| crystal | space group | system | theory | remark | result |
|---|---|---|---|---|---|
| Cs4HgAs2 | R-3m | - | r²SCAN+rVV10 | - | hole mass (in the ab plane) 1.5 m_e; hole mass (along c) 1.2 m_e |
| niobium oxide (NbO2) | I4_1/a, tetragonal | (101) surface plane, 2 O termination above 2 O and Nb, from the bulk band edges | DFT (r2SCAN) | - | surface ionization energy 4.5 eV |
| ZrB12(110) (Fm-3m)/Ca2Ga2O5(010) (Ima2) interface | - | - | r²SCAN+rVV10 | this method failed a lab check: work of separation | work of separation 2.65 J/m² |
| sodium uranium hafnium nitride (Na2UHfN4) | P2/m, monoclinic | - | r²SCAN shifted to the HSE06 gap | - | calculated onset above band gap 0.18 eV; onset of direct absorption at 10 per μm 3.09 eV; direct absorption at 589 nm 0.00 per μm; efficiency of an ideal solar cell 0.5 μm thick by direct absorption 11.1 % |
| cesium neptunium oxide (Cs2NpO4) | I4/mmm, tetragonal | - | r²SCAN+rVV10 | - | density 6.75 g/cm³; energy above competing phases -114 meV/atom; cohesive energy 5.30 eV/atom |
| La3In4 | Cmcm | - | DFT (r2SCAN) | - | electrons per atom (filled shells, In 5p) 2.2; band centre from the Fermi level (filled shells, In 5p) -1.85 eV |
| cesium beryllium chromium sulfide (Cs2BeCrS4) | Fddd, orthorhombic | at T = 300 K | r²SCAN+rVV10 | - | median speed (heat carriers along the worst direction) 1.1 km/s; median lifetime (heat carriers along the worst direction) 9.4 ps |
| yttrium indium aluminum nitride (YIn2AlN4) | P4/mmm, tetragonal | - | SevenNet-l3i5 (machine-learned potential) | - | energy of formation -0.4 eV per atom |
| zirconium boride (Zr5B3) | I4/mcm, tetragonal | - | DFT (r2SCAN) | - | calculated band gap 0.0 eV |
| intermetallic CaZn5 | P6/mmm, hexagonal | (0001) surface plane | DFT (r2SCAN) | on the CaZn2 side of (0001), next to Ca and Zn | energy of CH4's fragments side by side in r2SCAN 0.44 eV |
| CoSrSb2S5 | P2_12_12_1, orthorhombic | - | DFT (r2SCAN) | - | energy of formation -0.8 eV per atom |
| BaSr2MoN4 | Pmn21 | - | DFT (r2SCAN) | signs depend on the cell's orientation | ions' part of the Pockels coefficient (r33) 4.38 pm/V; ions' part of the Pockels coefficient (r23) -1.12 pm/V; ions' part of the Pockels coefficient (r13) -0.76 pm/V; ions' part of the Pockels coefficient (r51) -0.66 pm/V; ions' part of the Pockels coefficient (r42) -0.39 pm/V |
| Ta2Sn3SSe9 | P3m1 | neutral Se vacancy (site 2 of 9), 45-atom cell | HSE06+D3(BJ) | - | density of states within about 0.4 eV of the Fermi level 0.201 states/eV per atom |
| Cu3MgFe2O8 | R-3m | (01-12) surface, ending in Cu2O4 over Fe and, on the other side, ending in Fe over CuMgO4 | DFT (r2SCAN) | - | mean surface energy 1.26 J/m²; mean tensile surface stress averaged over directions 3.2 N/m |
| Cd4BeS2Se3 | R3m, rhombohedral | - | DFT (PBEsol) | - | elastic Debye temperature 161.2 K |
| intermetallic Ir3CuAl4 | I4/mmm, tetragonal | I4/mmm-ordered, unlike-pair fraction 42% | DFT (r2SCAN) | doubtful | energy relative to the P4/mmm order 5.975 meV/atom |